r²SCAN+rVV10 gives RbSc5Te8 in C2/m an E_hull of 0.0 meV/atom, an atomization energy per atom of 4.46 eV per atom, a mass per unit volume of 5.03 g/cm^3 and a heat of formation with spin-orbit effects included of -1.460 eV per atom. r²SCAN+U+rVV10 predicts that hexagonal CsVBr3 in P6_3/mmc, no. 194 has an E_hull of 0.0 meV/atom and a mass per unit volume of 4.54 g/cm^3. r²SCAN+rVV10 gives cubic BaSrAgSb in F-43m, no. 216 an E_hull of 82 meV/atom, an atomization energy per atom of 3.35 eV per atom, a mass per unit volume of 5.72 g/cm^3 and a heat of formation with spin-orbit effects included of -0.821 eV per atom. r²SCAN+rVV10 gives orthorhombic CsK2GaBi2 in Ibam, no. 72 an E_hull of 44 meV/atom, an atomization energy per atom of 2.23 eV per atom, a mass per unit volume of 4.60 g/cm^3 and a heat of formation with spin-orbit effects included of -0.431 eV per atom. r²SCAN+rVV10 predicts that monoclinic C10H17NO6 in P2_1, no. 4 has an E_hull of 186 meV/atom, an atomization energy per atom of 4.52 eV per atom and a mass per unit volume of 1.53 g/cm^3. r²SCAN predicts that tetragonal Ba3BN3 in P4/mmm, no. 123 has an E_hull of 8 meV/atom, an atomization energy per atom of 4.81 eV per atom and a mass per unit volume of 5.23 g/cm^3. r²SCAN+U gives rhombohedral NiRhF6 in R-3, no. 148 an E_hull of 0.0 meV/atom and a mass per unit volume of 4.81 g/cm^3. r²SCAN gives rhombohedral CsTl2GaF6 in R-3m, no. 166 an E_hull of 13 meV/atom, an atomization energy per atom of 3.89 eV per atom, a mass per unit volume of 5.77 g/cm^3 and a heat of formation with spin-orbit effects included of -2.553 eV per atom. When CaSe (Fm-3m) is measured, the cohesive energy is 191 kcal/mol (298 K) and the density is 3.82 g/cm³. r²SCAN+rVV10 gives rhombohedral CaSe in R3m, no. 160 an E_hull of 110 meV/atom, an atomization energy per atom of 4.69 eV per atom and a mass per unit volume of 3.79 g/cm^3. r²SCAN gives monoclinic K3Na2RhF9 in C2/m, no. 12 an E_hull of 39 meV/atom, an atomization energy per atom of 3.82 eV per atom and a mass per unit volume of 3.17 g/cm^3. r²SCAN+rVV10 gives monoclinic FrAs2 in C2/m, no. 12 an E_hull of 37 meV/atom, a mass per unit volume of 5.96 g/cm^3 and a heat of formation with spin-orbit effects included of -0.452 eV per atom. r²SCAN+rVV10 predicts that IrSeCl in P3m1 has an E_hull of 28 meV/atom, an atomization energy per atom of 4.39 eV per atom, a mass per unit volume of 8.06 g/cm^3 and a heat of formation with spin-orbit effects included of -0.509 eV per atom. r²SCAN predicts that half-Heusler ThPtSn has an E_hull of 0.0 meV/atom, an atomization energy per atom of 6.14 eV per atom, a mass per unit volume of 11.55 g/cm^3 and a heat of formation with spin-orbit effects included of -1.181 eV per atom. r²SCAN+rVV10 gives Rb2KInBr6 in P21/c an E_hull of 11 meV/atom, an atomization energy per atom of 3.03 eV per atom and a mass per unit volume of 3.79 g/cm^3. r²SCAN gives Na2BeGe2O6 in Fdd2 an E_hull of 0.0 meV/atom, an atomization energy per atom of 4.92 eV per atom and a mass per unit volume of 3.59 g/cm^3. r²SCAN+rVV10 predicts that monoclinic TlCu2ICl2 in P2_1/m, no. 11 has an E_hull of 0.0 meV/atom, an atomization energy per atom of 3.14 eV per atom, a mass per unit volume of 5.98 g/cm^3 and a heat of formation with spin-orbit effects included of -0.656 eV per atom. Measurements on S (P2/c) find a density of 2.05 g/cm³ (gamma, monoclinic, given as specific gravity). Measurements on S (Fddd) find a cohesive energy of 279 kJ/mol (enthalpy of atomization). r²SCAN+rVV10 predicts that γ-S in P2/c, no. 13 has an E_hull of 4 meV/atom, an atomization energy per atom of 3.07 eV per atom and a mass per unit volume of 2.09 g/cm^3. r²SCAN+rVV10 predicts that monoclinic Tl2PmTbS4 in P2/m, no. 10 (remark: 4f levels left out) has an E_hull of 2 meV/atom, a mass per unit volume of 6.57 g/cm^3 and a heat of formation with spin-orbit effects included of -1.677 eV per atom. r²SCAN predicts that tetragonal Na2RuF6 in P4_2/mnm, no. 136 has an E_hull of 0.0 meV/atom, an atomization energy per atom of 4.05 eV per atom and a mass per unit volume of 3.49 g/cm^3. r²SCAN+rVV10 gives orthorhombic BaSbTe3 in P2_12_12_1, no. 19 an E_hull of 0.0 meV/atom, an atomization energy per atom of 3.44 eV per atom, a mass per unit volume of 6.00 g/cm^3 and a heat of formation with spin-orbit effects included of -0.931 eV per atom. r²SCAN predicts that monoclinic Sc2(CN2)3 in C2/m, no. 12 has an E_hull of 66 meV/atom, an atomization energy per atom of 6.22 eV per atom and a mass per unit volume of 2.90 g/cm^3. r²SCAN+rVV10 predicts that tetragonal Cs3MgBr5 in I4/mcm, no. 140 has an E_hull of 14 meV/atom, an atomization energy per atom of 3.25 eV per atom and a mass per unit volume of 3.94 g/cm^3. r²SCAN+rVV10 predicts that triclinic TlIBr5 in P-1, no. 2 has an E_hull of 71 meV/atom, an atomization energy per atom of 1.88 eV per atom, a mass per unit volume of 4.46 g/cm^3 and a heat of formation with spin-orbit effects included of -0.273 eV per atom. r²SCAN predicts that SrZn2As2 in P-3m1 has an E_hull of 0.0 meV/atom, an atomization energy per atom of 2.91 eV per atom and a mass per unit volume of 5.47 g/cm^3.